Computed values

| crystal | symmetry | method | SOC-corrected r2SCAN band gap [eV] | measured |
|---|---|---|---|---|
| cadmium selenide (CdSe) | Pmmn | r2SCAN + SOC | 1.11 | CdSe (phase not stated): band gap 1.73 eV (bulk (large) crystals) |
| CsAgHfSe$_3$ | P2$_1$/m | r2SCAN + SOC | 0.91 | - |
| NaLiSr$_2$H$_6$ | Fm-3m | r2SCAN + SOC | 2.33 | - |
| C10H17N3O6 | P-1 | r2SCAN + SOC | 1.24 | - |
| Rb$_2$Pd(NO$_2$)$_2$Cl$_2$ | Cmce | r2SCAN + SOC | 1.96 | - |
| BaCF | C2/m | r2SCAN + SOC | 3.58 | - |
| Pb$_4$GeTeS$_4$ | R3m | r2SCAN + SOC | 0.32 | - |
| orthorhombic RbLi₂N₃H₆ | Cmcm | r2SCAN + SOC | 2.67 | - |
| Cs$_2$TlCd$_2$Cl$_7$ | I4/mmm | r2SCAN + SOC | 3.22 | - |
| TiSnTe$_6$ | C2/m | r2SCAN + SOC | 0.39 | - |
| LiSr2InB4O10 | P21/c | r2SCAN + SOC | 4.72 | - |
| BaBiGaO4 | P21/m | r2SCAN + SOC | 3.20 | - |
| CaIn$_2$Te$_4$ | I422 | r2SCAN + SOC | 0.86 | - |
| K$_2$MgZr$_2$S$_6$ | C2/m | r2SCAN + SOC | 1.91 | - |
| beta-CsBiS2 | P21/c | r2SCAN + SOC | 1.70 | band gap 1.43 eV (β, CsSbS2 type) |
| Sr$_2$AlO$_3$Cl | P4/nmm | r2SCAN + SOC | 4.34 | - |